compound & space group & method & result \\
\hline
ZnBi$_{2}$F$_{11}$ & Ibam & DFT (r2SCAN) & Bi 6s PDOS at E$_{F}$ (states/eV/Bi atom) 0.30; Bi 6p PDOS at E$_{F}$ (states/eV/Bi atom) 0.021; Zn 3d PDOS at E$_{F}$ (states/eV/Zn atom) 0.027; F 2p PDOS at E$_{F}$ (states/eV/F atom) 0.096 \\
Ga$_{5}$Zn$_{2}$Mg & Immm & DFT (r2SCAN) & Zn 3d PDOS at E$_{F}$ (states/eV/Zn atom) 0.013; Ga 4s PDOS at E$_{F}$ (states/eV/Ga atom) 0.10; Ga 4p PDOS at E$_{F}$ (states/eV/Ga atom) 0.24 \\
GaTa$_{5}$ & Cmmm & DFT (r2SCAN) & Ta 5d PDOS at E$_{F}$ (states/eV/Ta atom) 0.90; Ga 4s PDOS at E$_{F}$ (states/eV/Ga atom) 0.031; Ga 4p PDOS at E$_{F}$ (states/eV/Ga atom) 0.33 \\
Y$_{4}$Ca & I4/m & DFT (r2SCAN) & Ca 3d PDOS at E$_{F}$ (states/eV/Ca atom) 0.43; Y 4d PDOS at E$_{F}$ (states/eV/Y atom) 0.79 \\
Ba4CuAu3 & Pmm2 & DFT (r2SCAN) & Ba 5d PDOS at E$_{F}$ (states/eV/Ba atom) 0.94; Cu 3d PDOS at E$_{F}$ (states/eV/Cu atom) 0.053; Au 5d PDOS at E$_{F}$ (states/eV/Au atom) 0.041 \\
AuCuRhSc & Pmmm & DFT (r2SCAN) & Sc 3d PDOS at E$_{F}$ (states/eV/Sc atom) 0.096; Rh 4d PDOS at E$_{F}$ (states/eV/Rh atom) 0.045; Cu 3d PDOS at E$_{F}$ (states/eV/Cu atom) 0.041; Au 5d PDOS at E$_{F}$ (states/eV/Au atom) 0.020 \\
In$_{5}$Ir$_{6}$Mn & Cmmm & DFT (r2SCAN) & Mn 3d PDOS at E$_{F}$ (states/eV/Mn atom) 0.13; Ir 5d PDOS at E$_{F}$ (states/eV/Ir atom) 0.26; In 5s PDOS at E$_{F}$ (states/eV/In atom) 0.005; In 5p PDOS at E$_{F}$ (states/eV/In atom) 0.071 \\
SnAl$_{3}$Ca$_{4}$ & Pmm2 & DFT (r2SCAN) & Ca 3d PDOS at E$_{F}$ (states/eV/Ca atom) 0.38; Al 3p PDOS at E$_{F}$ (states/eV/Al atom) 0.68; Sn 5s PDOS at E$_{F}$ (states/eV/Sn atom) 0.015; Sn 5p PDOS at E$_{F}$ (states/eV/Sn atom) 0.22 \\
Zn$_{15}$Rh & P$\bar{6}$m2 & DFT (r2SCAN) & Rh 4d PDOS at E$_{F}$ (states/eV/Rh atom) 0.35; Zn 3d PDOS at E$_{F}$ (states/eV/Zn atom) 0.005 \\
Ga$_{7}$Zn$_{5}$Sr & Imm2 & DFT (r2SCAN) & Sr 4d PDOS at E$_{F}$ (states/eV/Sr atom) 0.29; Zn 3d PDOS at E$_{F}$ (states/eV/Zn atom) 0.012; Ga 4s PDOS at E$_{F}$ (states/eV/Ga atom) 0.12; Ga 4p PDOS at E$_{F}$ (states/eV/Ga atom) 0.26 \\
La2Ni3RhSb4 & P-4m2 & DFT (r2SCAN) & La 5d PDOS at E$_{F}$ (states/eV/La atom) 0.46; La 4f PDOS at E$_{F}$ (states/eV/La atom) 0.088; Ni 3d PDOS at E$_{F}$ (states/eV/Ni atom) 0.50; Rh 4d PDOS at E$_{F}$ (states/eV/Rh atom) 0.85; Sb 5s PDOS at E$_{F}$ (states/eV/Sb atom) 0.042; Sb 5p PDOS at E$_{F}$ (states/eV/Sb atom) 0.28 \\
La$_{4}$ON$_{3}$ & Cmmm & DFT (r2SCAN) & La 5d PDOS at E$_{F}$ (states/eV/La atom) 0.31; La 4f PDOS at E$_{F}$ (states/eV/La atom) 0.042; O 2p PDOS at E$_{F}$ (states/eV/O atom) 0.022; N 2p PDOS at E$_{F}$ (states/eV/N atom) 0.044 \\